| crystal | symmetry | theory | result |
|---|---|---|---|
| trigonal CrN3NbTi | P3m1 | PBE | conventional cell volume 116.9 Å³; number of atoms in the cell 12; volume per atom 9.739 Å³ |
| orthorhombic MoPtRuW | Ama2 | PBEsol | conventional cell volume 238.8 Å³; number of formula units Z 4; volume per atom 14.93 Å³ |